DFT results

compound & space group & functional & result \\
\hline
Ba$_6$Sb$_3$IBr$_2$ & C2/m & r2SCAN+rVV10 & 5p-projected electron count per Ba site in the occupied bands 6.0; centre of gravity of the occupied Ba 5p states with respect to the top of the valence band -13.28 eV; 5s-projected electron count per Sb site in the occupied bands 1.8; centre of gravity of the occupied Sb 5s states with respect to the top of the valence band -7.27 eV; 5p-projected electron count per Sb site in the occupied bands 5.0; centre of gravity of the occupied Sb 5p states with respect to the top of the valence band -0.45 eV \\
Cu6FeGeS8 & F-43m & r²SCAN & 3d-projected electron count per Cu site in the occupied bands 9.6; centroid of the occupied Cu 3d PDOS (E$_F$ = 0) -2.33 eV; 3d-projected electron count per Fe site in the occupied bands 6.2; centroid of the occupied Fe 3d PDOS (E$_F$ = 0) -3.77 eV; 4s-projected electron count per Ge site in the occupied bands 1.3; centroid of the occupied Ge 4s PDOS (E$_F$ = 0) -10.55 eV \\
PaRuPt$_2$ & P4/mmm & r²SCAN & 5d-projected electron count per Pt site in the occupied bands 8.8; centroid of the occupied Pt 5d PDOS (E$_F$ = 0) -3.80 eV \\
TiFe$_6$Al$_6$ & Immm & r²SCAN & 3d-projected electron count per Ti site in the occupied bands 2.9; centroid of the occupied Ti 3d PDOS (E$_F$ = 0) -1.65 eV; 3d-projected electron count per Fe site in the occupied bands 6.8; centroid of the occupied Fe 3d PDOS (E$_F$ = 0) -2.48 eV; 3p-projected electron count per Al site in the occupied bands 2.4; centroid of the occupied Al 3p PDOS (E$_F$ = 0) -3.60 eV \\
RhSnBi & F-43m & r²SCAN & 4d-projected electron count per Rh site in the occupied bands 8.5; centroid of the occupied Rh 4d PDOS (E$_F$ = 0) -2.52 eV; 5s-projected electron count per Sn site in the occupied bands 1.5; centroid of the occupied Sn 5s PDOS (E$_F$ = 0) -7.48 eV; 5p-projected electron count per Sn site in the occupied bands 2.4; centroid of the occupied Sn 5p PDOS (E$_F$ = 0) -3.43 eV \\
ScPuBr4 & P-1 & r2SCAN+rVV10 & 4p-projected electron count per Br site in the occupied bands 5.3; centre of gravity of the occupied Br 4p states with respect to the top of the valence band -5.15 eV \\
LaTaCo & P4/nmm & r²SCAN & 3d-projected electron count per Co site in the occupied bands 7.8; centroid of the occupied Co 3d PDOS (E$_F$ = 0) -2.04 eV \\
PbCdO$_3$ & Pnma & r²SCAN & 2p-projected electron count per O site in the occupied bands 5.0; centre of gravity of the occupied O 2p states with respect to the top of the valence band -1.68 eV \\
LiCo$_2$P$_3$O$_{10}$ & P2$_1$/m & r2SCAN+U & 3d-projected electron count per Co site in the occupied bands 7.2; centre of gravity of the occupied Co 3d states with respect to the top of the valence band -2.37 eV; 3p-projected electron count per P site in the occupied bands 1.1; centre of gravity of the occupied P 3p states with respect to the top of the valence band -6.39 eV; 2p-projected electron count per O site in the occupied bands 5.1; centre of gravity of the occupied O 2p states with respect to the top of the valence band -3.90 eV \\
Ce$_6$Mg$_{23}$As & Fm-3m & r²SCAN & 5d-projected electron count per Ce site in the occupied bands 2.8; centroid of the occupied Ce 5d PDOS (E$_F$ = 0) -1.35 eV; 4f-projected electron count per Ce site in the occupied bands 1.2; centroid of the occupied Ce 4f PDOS (E$_F$ = 0) -0.52 eV; 4s-projected electron count per As site in the occupied bands 1.5; centroid of the occupied As 4s PDOS (E$_F$ = 0) -10.50 eV \\
YCu$_4$As$_2$ & P4$_2$/mnm & r²SCAN & 4p-projected electron count per As site in the occupied bands 4.1; centroid of the occupied As 4p PDOS (E$_F$ = 0) -4.47 eV \\
AgCoInF6 & P-31c & r2SCAN+U & 5p-projected electron count per In site in the occupied bands 0.5; centre of gravity of the occupied In 5p states with respect to the top of the valence band -5.25 eV; 2p-projected electron count per F site in the occupied bands 5.6; centre of gravity of the occupied F 2p states with respect to the top of the valence band -4.32 eV \\
Sc$_4$Pd$_2$InGa & R-3m & r²SCAN & 5p-projected electron count per In site in the occupied bands 2.8; centroid of the occupied In 5p PDOS (E$_F$ = 0) -2.38 eV; 4s-projected electron count per Ga site in the occupied bands 1.3; centroid of the occupied Ga 4s PDOS (E$_F$ = 0) -6.56 eV; 4p-projected electron count per Ga site in the occupied bands 2.8; centroid of the occupied Ga 4p PDOS (E$_F$ = 0) -2.20 eV \\
AgAuIn2O4 & P-6m2 & r²SCAN & 5p-projected electron count per In site in the occupied bands 0.7; centroid of the occupied In 5p PDOS (E$_F$ = 0) -4.88 eV; 2p-projected electron count per O site in the occupied bands 4.9; centroid of the occupied O 2p PDOS (E$_F$ = 0) -4.28 eV \\
YScNiRu & F-43m & r²SCAN & 4d-projected electron count per Y site in the occupied bands 2.3; centroid of the occupied Y 4d PDOS (E$_F$ = 0) -2.30 eV; 3d-projected electron count per Sc site in the occupied bands 1.8; centroid of the occupied Sc 3d PDOS (E$_F$ = 0) -1.95 eV; 3d-projected electron count per Ni site in the occupied bands 8.8; centroid of the occupied Ni 3d PDOS (E$_F$ = 0) -2.02 eV \\
LiDyS$_2$ & R-3m & r²SCAN & 5d-projected electron count per Dy site in the occupied bands 1.8; 3p-projected electron count per S site in the occupied bands 4.9; centre of gravity of the occupied S 3p states with respect to the top of the valence band -1.79 eV \\
La2Ni3PtP4 & P-4m2 & r²SCAN & 5d-projected electron count per La site in the occupied bands 2.4; 4f-projected electron count per La site in the occupied bands 0.2; centroid of the occupied La 4f PDOS (E$_F$ = 0) -2.37 eV; 3d-projected electron count per Ni site in the occupied bands 8.8; centroid of the occupied Ni 3d PDOS (E$_F$ = 0) -2.39 eV; 5d-projected electron count per Pt site in the occupied bands 8.9 \\
Mn$_5$NiPd$_6$ & Immm & r²SCAN & 3d-projected electron count per Mn site in the occupied bands 5.4; centroid of the occupied Mn 3d PDOS (E$_F$ = 0) -3.25 eV; 3d-projected electron count per Ni site in the occupied bands 8.8; centroid of the occupied Ni 3d PDOS (E$_F$ = 0) -1.40 eV; 4d-projected electron count per Pd site in the occupied bands 9.4; centroid of the occupied Pd 4d PDOS (E$_F$ = 0) -3.17 eV \\
FeNi$_4$Ru & P-1 & r²SCAN & 3d-projected electron count per Fe site in the occupied bands 6.6; centroid of the occupied Fe 3d PDOS (E$_F$ = 0) -3.50 eV; 3d-projected electron count per Ni site in the occupied bands 8.8; centroid of the occupied Ni 3d PDOS (E$_F$ = 0) -2.30 eV; 4d-projected electron count per Ru site in the occupied bands 7.4; centroid of the occupied Ru 4d PDOS (E$_F$ = 0) -3.13 eV \\
Gd$_2$(CN$_2$)$_3$ & R-3c & r²SCAN & 5d-projected electron count per Gd site in the occupied bands 1.3; centre of gravity of the occupied Gd 5d states with respect to the top of the valence band -3.44 eV; 4f-projected electron count per Gd site in the occupied bands 7.1; centre of gravity of the occupied Gd 4f states with respect to the top of the valence band -3.04 eV; 2p-projected electron count per C site in the occupied bands 1.9; centre of gravity of the occupied C 2p states with respect to the top of the valence band -4.36 eV \\
AuRhS2 & R-3m & r²SCAN & 5d-projected electron count per Au site in the occupied bands 9.5; centre of gravity of the occupied Au 5d states with respect to the top of the valence band -3.12 eV; 4d-projected electron count per Rh site in the occupied bands 7.8; centre of gravity of the occupied Rh 4d states with respect to the top of the valence band -2.59 eV; 3p-projected electron count per S site in the occupied bands 4.4; centre of gravity of the occupied S 3p states with respect to the top of the valence band -3.92 eV \\
Sc$_2$NiGe$_2$ & C2/m & r²SCAN & 3d-projected electron count per Sc site in the occupied bands 1.9; centroid of the occupied Sc 3d PDOS (E$_F$ = 0) -1.99 eV; 3d-projected electron count per Ni site in the occupied bands 8.9; centroid of the occupied Ni 3d PDOS (E$_F$ = 0) -2.18 eV; 4s-projected electron count per Ge site in the occupied bands 1.4; centroid of the occupied Ge 4s PDOS (E$_F$ = 0) -9.17 eV \\
AuSbSe & Cm & r2SCAN+rVV10 & 4p-projected electron count per Se site in the occupied bands 4.5; centroid of the occupied Se 4p PDOS (E$_F$ = 0) -3.80 eV \\
TiWCrMn & F-43m & r²SCAN & 3d-projected electron count per Mn site in the occupied bands 5.9; centroid of the occupied Mn 3d PDOS (E$_F$ = 0) -1.84 eV \\